Calculated properties

MgPd$_{2}$Au intermetallic in No. 225 by DFT (r2SCAN) => imaginary part of the interband dielectric function at 3 eV 8.5, imaginary part of the interband dielectric function at 5 eV 4.6
Zr$_{6}$ZnBi intermetallic in No. 200 by DFT (r2SCAN) => imaginary part of the interband dielectric function at 0.5 eV 101, imaginary part of the interband dielectric function at 0.75 eV 61, imaginary part of the interband dielectric function at 1 eV 58, imaginary part of the interband dielectric function at 1.25 eV 39, imaginary part of the interband dielectric function at 1.5 eV 29, imaginary part of the interband dielectric function at 2 eV 21
Ho$_{3}$Pd$_{4}$Ge$_{4}$ (holmium palladium germanide) in No. 71 by DFT (r2SCAN) => imaginary part of the interband dielectric function at 0.5 eV 34, imaginary part of the interband dielectric function at 0.75 eV 24, imaginary part of the interband dielectric function at 1 eV 17, imaginary part of the interband dielectric function at 1.25 eV 20, imaginary part of the interband dielectric function at 1.5 eV 18, imaginary part of the interband dielectric function at 2 eV 16
LaMgPtZn$_{2}$ intermetallic in No. 44 by DFT (r2SCAN) => imaginary part of the interband dielectric function at 3 eV 9.1, imaginary part of the interband dielectric function at 5 eV 5.3
Fe$_{5}$As (iron arsenide) in No. 65 by DFT (r2SCAN) => imaginary part of the interband dielectric function at 3 eV 14, imaginary part of the interband dielectric function at 5 eV 7.2
HfCuSi in I4/mmm by DFT (r2SCAN) => imaginary part of the interband dielectric function at 3 eV 15, imaginary part of the interband dielectric function at 5 eV 9.6
LaPdAuSn2 in I-4m2 by DFT (r2SCAN) => imaginary part of the interband dielectric function at 3 eV 11, imaginary part of the interband dielectric function at 5 eV 9.0
LaMgGaGe2 in P3m1 by DFT (r2SCAN) => imaginary part of the interband dielectric function at 0.5 eV 8.5, imaginary part of the interband dielectric function at 0.75 eV 10, imaginary part of the interband dielectric function at 1 eV 22, imaginary part of the interband dielectric function at 1.25 eV 23, imaginary part of the interband dielectric function at 1.5 eV 27, imaginary part of the interband dielectric function at 2 eV 19
Sc$_{2}$Ni$_{3}$Al$_{5}$ intermetallic in No. 36 by DFT (r2SCAN) => imaginary part of the interband dielectric function at 3 eV 12, imaginary part of the interband dielectric function at 5 eV 8.6
Ta$_{2}$WMn intermetallic in No. 51 by DFT (r2SCAN) => imaginary part of the interband dielectric function at 0.5 eV 46, imaginary part of the interband dielectric function at 0.75 eV 39, imaginary part of the interband dielectric function at 1 eV 35, imaginary part of the interband dielectric function at 1.25 eV 30, imaginary part of the interband dielectric function at 1.5 eV 28, imaginary part of the interband dielectric function at 2 eV 26
Cu2CdGeTe2Se2 in Fmm2 by r2SCAN+rVV10 => imaginary part of the interband dielectric function at 3 eV 6.9, imaginary part of the interband dielectric function at 5 eV 9.3
SrPd3As in P4/nmm by DFT (r2SCAN) => imaginary part of the interband dielectric function at 0.5 eV 36, imaginary part of the interband dielectric function at 0.75 eV 23, imaginary part of the interband dielectric function at 1 eV 24, imaginary part of the interband dielectric function at 1.25 eV 20, imaginary part of the interband dielectric function at 1.5 eV 23, imaginary part of the interband dielectric function at 2 eV 17
PdCu3N in Pm-3m by DFT (r2SCAN) => imaginary part of the interband dielectric function at 0.5 eV 15, imaginary part of the interband dielectric function at 0.75 eV 7.5, imaginary part of the interband dielectric function at 1 eV 6.3, imaginary part of the interband dielectric function at 1.25 eV 7.5, imaginary part of the interband dielectric function at 1.5 eV 9.6, imaginary part of the interband dielectric function at 2 eV 16
SrHfPt intermetallic in No. 129 by DFT (r2SCAN) => imaginary part of the interband dielectric function at 0.5 eV 27, imaginary part of the interband dielectric function at 0.75 eV 13, imaginary part of the interband dielectric function at 1 eV 11, imaginary part of the interband dielectric function at 1.25 eV 8.0, imaginary part of the interband dielectric function at 1.5 eV 8.8, imaginary part of the interband dielectric function at 2 eV 18
V$_{11}$Pt intermetallic in No. 71 by DFT (r2SCAN) => imaginary part of the interband dielectric function at 3 eV 24, imaginary part of the interband dielectric function at 5 eV 7.9
La$_{2}$Rh$_{3}$ZnGa$_{4}$ intermetallic in No. 115 by DFT (r2SCAN) => imaginary part of the interband dielectric function at 0.5 eV 86, imaginary part of the interband dielectric function at 0.75 eV 46, imaginary part of the interband dielectric function at 1 eV 37, imaginary part of the interband dielectric function at 1.25 eV 26, imaginary part of the interband dielectric function at 1.5 eV 17, imaginary part of the interband dielectric function at 2 eV 18
CaSc2Au4In in R-3m by DFT (r2SCAN) => imaginary part of the interband dielectric function at 3 eV 11, imaginary part of the interband dielectric function at 5 eV 6.0
MgFeIr$_{4}$Ga$_{2}$ intermetallic in No. 123 by DFT (r2SCAN) => imaginary part of the interband dielectric function at 0.5 eV 8.9, imaginary part of the interband dielectric function at 0.75 eV 16, imaginary part of the interband dielectric function at 1 eV 21, imaginary part of the interband dielectric function at 1.25 eV 22, imaginary part of the interband dielectric function at 1.5 eV 23, imaginary part of the interband dielectric function at 2 eV 21
Y$_{3}$PtIn$_{3}$Sn$_{2}$ intermetallic in No. 189 by DFT (r2SCAN) => imaginary part of the interband dielectric function at 0.5 eV 19, imaginary part of the interband dielectric function at 0.75 eV 14, imaginary part of the interband dielectric function at 1 eV 14, imaginary part of the interband dielectric function at 1.25 eV 21, imaginary part of the interband dielectric function at 1.5 eV 25, imaginary part of the interband dielectric function at 2 eV 24
Pt$_{3}$Ge (platinum germanide) in No. 74 by DFT (r2SCAN) => imaginary part of the interband dielectric function at 0.5 eV 43, imaginary part of the interband dielectric function at 0.75 eV 35, imaginary part of the interband dielectric function at 1 eV 31, imaginary part of the interband dielectric function at 1.25 eV 31, imaginary part of the interband dielectric function at 1.5 eV 32, imaginary part of the interband dielectric function at 2 eV 36
TiTa2Ru5B2 in P4/mbm by DFT (r2SCAN) => imaginary part of the interband dielectric function at 3 eV 31, imaginary part of the interband dielectric function at 5 eV 16
Sc$_{3}$Ru$_{2}$Pd intermetallic in No. 123 by DFT (r2SCAN) => imaginary part of the interband dielectric function at 3 eV 13, imaginary part of the interband dielectric function at 5 eV 12
Sc$_{6}$P$_{2}$N in No. 14 by DFT (r2SCAN) => imaginary part of the interband dielectric function at 0.5 eV 50, imaginary part of the interband dielectric function at 0.75 eV 29, imaginary part of the interband dielectric function at 1 eV 24, imaginary part of the interband dielectric function at 1.25 eV 20, imaginary part of the interband dielectric function at 1.5 eV 17, imaginary part of the interband dielectric function at 2 eV 9.8
CuAu6Zn5 in Cmmm by DFT (r2SCAN) => imaginary part of the interband dielectric function at 3 eV 11, imaginary part of the interband dielectric function at 5 eV 4.4
CaCuAl3 in Pnma by DFT (r2SCAN) => imaginary part of the interband dielectric function at 3 eV 16, imaginary part of the interband dielectric function at 5 eV 4.7
Rh$_{2}$GeSb in No. 11 by DFT (r2SCAN) => imaginary part of the interband dielectric function at 0.5 eV 7.7, imaginary part of the interband dielectric function at 0.75 eV 12, imaginary part of the interband dielectric function at 1 eV 20, imaginary part of the interband dielectric function at 1.25 eV 26, imaginary part of the interband dielectric function at 1.5 eV 22, imaginary part of the interband dielectric function at 2 eV 23
Y4Zn3Sn in R-3m by DFT (r2SCAN) => imaginary part of the interband dielectric function at 3 eV 15, imaginary part of the interband dielectric function at 5 eV 6.2
Dy$_{2}$Rh$_{3}$Si$_{5}$ (dysprosium rhodium silicide) in No. 72 by DFT (r2SCAN) => imaginary part of the interband dielectric function at 3 eV 12, imaginary part of the interband dielectric function at 5 eV 10
PdAuGa$_{3}$ intermetallic in No. 71 by DFT (r2SCAN) => imaginary part of the interband dielectric function at 3 eV 11, imaginary part of the interband dielectric function at 5 eV 5.7
Y2NiPd3Ge4 in P-4m2 by DFT (r2SCAN) => imaginary part of the interband dielectric function at 0.5 eV 53, imaginary part of the interband dielectric function at 0.75 eV 32, imaginary part of the interband dielectric function at 1 eV 27, imaginary part of the interband dielectric function at 1.25 eV 21, imaginary part of the interband dielectric function at 1.5 eV 21, imaginary part of the interband dielectric function at 2 eV 10
La$_{3}$Ir$_{4}$Zn$_{7}$ intermetallic in No. 12 by DFT (r2SCAN) => imaginary part of the interband dielectric function at 0.5 eV 75, imaginary part of the interband dielectric function at 0.75 eV 54, imaginary part of the interband dielectric function at 1 eV 46, imaginary part of the interband dielectric function at 1.25 eV 36, imaginary part of the interband dielectric function at 1.5 eV 26, imaginary part of the interband dielectric function at 2 eV 24
YPd5As2 in Immm by DFT (r2SCAN) => imaginary part of the interband dielectric function at 0.5 eV 75, imaginary part of the interband dielectric function at 0.75 eV 43, imaginary part of the interband dielectric function at 1 eV 31, imaginary part of the interband dielectric function at 1.25 eV 27, imaginary part of the interband dielectric function at 1.5 eV 21, imaginary part of the interband dielectric function at 2 eV 14